* MgZnBeTe3 (P61, no. 169): r2SCAN+rVV10 volume of the unit cell 995.0 Å³, number of atoms in the cell 36
* CuHg2AlS4 (I-4, no. 82): r2SCAN+D3(BJ)-ATM cell volume V 344.9 Å³, number of atoms in the cell 16
* HfTe2 (P-3m1, no. 164): vdW-DF3-opt2 volume of the conventional unit cell (Z = 1) 88.83 Å³, volume per atom 29.61 Å³
* zinc-blende GaSb (F-43m): PBEsol volume of the conventional unit cell (Z = 4) 228.5 Å³, volume per atom 28.56 Å³
* HfVS4 (Pc): PBEsol cell volume (12 atoms) 209.8 Å³
* K3Mg2B11P14 (P21, no. 4): r2SCAN+rVV10 cell volume V 924.0 Å³, number of formula units Z 2
* HfVNb2N4 (Pmm2): PBEsol volume of the conventional unit cell 81.18 Å³, number of formula units Z 1
* MgLu2IrO6 (R-3, no. 148): r2SCAN+rVV10 conventional cell volume (hexagonal axes, 30 atoms) 343.5 Å³